Within HSE06, a Ca dopant on a Zr site neighboring an O vacancy in monoclinic ZrO$_2$ (No. 14) (remark: the host may rearrange around Ca_Zr–v_O(+2); a lower state of Ca_Zr–v_O(+2) may be missing) is found to have a (0/+2) level relative to the valence band maximum of 0.96 eV and a (0/+2) level's depth below the conduction band minimum of 4.24 eV.
A Si dopant on a Ge site (next to 3 Cu and 6 Sc) in CuScGe (No. 157) (1-in-9 replacement) was studied in HSE06, where its electronic density of states near the Fermi level (within about 0.4 eV) equals 0.122 states/eV per atom.